Calculated properties

Calculations on amorphous Al0.46Ba0.38Hf0.16O1.39 with r2SCAN+rVV10 (remark: a learned potential made the glass) yield a high-frequency relative permittivity (ε∞) of 3.16 and a static permittivity εs of 12.6. Calculations on tetragonal La4Ni3Sb8 in I-42m, tetragonal with r2SCAN+rVV10 yield a real part of the dielectric function at 633 nm of 0.83 and an optical dielectric constant (imaginary part, 633 nm) of 9.8. With r2SCAN+U+rVV10, we obtain for K5TiCl8 in Cmmm an energy above the convex hull of 47 meV atom⁻¹ and a crystallographic density Dx of 1.89 g/cm³. Calculations on orthorhombic Ca7Ge3N2 in Cmmm, orthorhombic with r²SCAN (remark: metallic, and in good metals electrons carry most of the heat) yield a ratio of bulk modulus to shear modulus of 1.37, a longitudinal sound velocity of 5.66 km s⁻¹, a transverse elastic wave velocity vt of 3.44 km s⁻¹, a mean sound speed of 3.80 km s⁻¹, a T_Debye of 403 K and a minimum lattice contribution to the thermal conductivity of 0.88 W/m-K. Calculations on Ruddlesden-Popper Sr3Fe2O7 with r2SCAN+U yield a Δa/a (%) per 1% ΔV/V of 0.34 and a percent change in lattice parameter c per 1% change in volume of 0.32. With r2SCAN+DMFT at 600 K with a fixed double counting, paramagnetic, we obtain for trigonal Zr9CoPd9Pb8Bi in P31m, trigonal (double counting: fixed, bands: r2scan, kelvin: 600) a charge gap of the paramagnetic DMFT solution of 0.0 eV, a largest long-lived local moment along one axis in paramagnetic DMFT of 1.07 μ_B and a largest DMFT instantaneous local moment m_inst along the spin quantisation axis of 1.51 μ_B. Calculations on tetragonal Ag2MgSiS4 in I-4, tetragonal with r²SCAN yield an in-plane electron effective mass m*ab of 0.26 mₑ and an electron effective mass along [001] of 0.28 mₑ. With HSE, we obtain for trigonal MgMnTeO6 in P-31c, trigonal a max abs(m) in Mn atomic spheres of 2.61 μ_B. With revPBE+D3, we obtain for tetragonal Na2MnGe2Se6 in I4/mcm, tetragonal (remark: D3 may have made this false) a calculated direct band gap of 1.03 eV. Calculations on monoclinic La2Ni2Ru in C2/c, monoclinic with r²SCAN yield a distance between nearest nickel atoms of 2.46 Å, a first-neighbor distance r(Ni–Ru) of 2.53 Å and a first-neighbor distance r(La–Ru) of 2.80 Å. With r2SCAN+rVV10, we obtain for trigonal Tl3Bi2Cl6F3 in P321, trigonal a first-neighbor distance r(Bi–F) of 2.35 Å, a first-neighbor distance r(Bi–Cl) of 2.62 Å, a first-neighbor distance r(Tl–F) of 2.97 Å and a first-neighbor distance r(Tl–Cl) of 3.24 Å. With r2SCAN+U, we obtain for tetragonal NaCu2AcF8 in I422, tetragonal a Cu-site μ_spin magnitude (incl. SOC) of 0.79 μ_B.